First-principles data

Calculations on SnO [Pmn21, no. 31] (applied [100]–[001] shear of +3.6%) with DFT (LDA) yield a frequency of the lowest Γ-point optical mode (negative values denote imaginary frequencies) of 99.76 cm⁻¹. Calculations on a F-for-O substitution in SrSnV2O8 [C2/c, no. 15] (frac. coords [0.04, 0.28, 0.09], Wyckoff symbol 8f) with r2SCAN with HSE06 band edges yield a zero-phonon line for hole capture in charge state 0 of 3.36 eV, a lattice reorganization energy λ (h⁺ capture, initial q = 0) of 1.06 eV, an average vibrational quantum for hole capture by a center of charge 0 of 83 meV, a Huang–Rhys factor S (lower bound, hole capture, q = 0) of 12.8, a classical nonradiative hole-trapping barrier (defect charge 0 before capture) of 1.25 eV and a PL peak position for radiative hole capture by the 0 charge state of 2.30 eV. With DFT-r2SCAN, we obtain for Ca3MoO6 [R-3] (at 300 K) a lattice thermal conductivity κL in the a direction of 6.8 W/mK, a lattice thermal conductivity along [010] of 6.8 W/mK and a lattice thermal conductivity along the c axis of 6.0 W/mK. Calculations on Ru5PdSi4 [P4/mmm, no. 123] with SevenNet-l3i5 (machine-learned potential) (remark: without LO-TO splitting) yield a highest optical phonon frequency at Γ of 369 cm⁻¹. With r2SCAN+U, we obtain for NiFe(BO3)2 [R-3, no. 148] an elastic tensor component C15 of 14.0 GPa. Calculations on ZrCdMg2 [P4/mmm, no. 123] with PET-MAD-S 1.6 (machine-learned potential) yield a formation energy from the elements of -0.1 eV/atom. With optPBE-vdW, we obtain for NaAcPo2 [R-3m, no. 166] a hole eff. mass (directional harmonic avg.) of 0.746 m_e. With r2SCAN and r2SCAN+rVV10, we obtain for Ba2SrCaSb2O [Immm, no. 71] a highest LO frequency of the IR-active modes of 345 cm⁻¹.